Calculated properties

Calculations on Ga2 Se1 Te1 (R3m) with PBE+D3(BJ) yield a conventional cell volume (hexagonal axes) of 327.2 Å³ and a number of formula units Z of 3.
Calculations on Bi2 O6 Ru1 Sc1 (R3) with SevenNet-l3i5 (machine-learned potential) yield a conventional cell volume (hexagonal axes, Z = 3) of 400.8 Å³ and a volume per atom of 13.36 Å³.
With r2SCAN+SOC, we obtain for Te1 Ti3 (Pm-3m) a conventional cell volume of 70.35 Å³ and a number of formula units Z of 1.
With DFT (PBE), we obtain for Cr1 Fe3 P2 (Pm) a conventional cell volume (Z = 3) of 199.3 Å³.
Calculations on Fe2 Ir5 Mn1 (Pbam) with DFT (r2SCAN) yield a conventional cell volume (16 atoms) of 217.9 Å³ and a volume per atom of 13.62 Å³.
Calculations on Li1 Na1 Nb2 Se4 (P-3m1) with DFT (PBEsol) yield a conventional cell volume (8 atoms) of 150.4 Å³ and a volume per atom of 18.80 Å³.
Calculations on Li2CdGeO4 (Pmn21) with DFT (r2SCAN) yield a conventional cell volume of 185.6 Å³, a number of atoms in the cell of 16 and a volume per atom of 11.60 Å³.
With PET-OMat-S (machine-learned potential), we obtain for V4GeSiN2 (P-6m2) a conventional cell volume of 92.20 Å³ and a number of atoms in the cell of 8.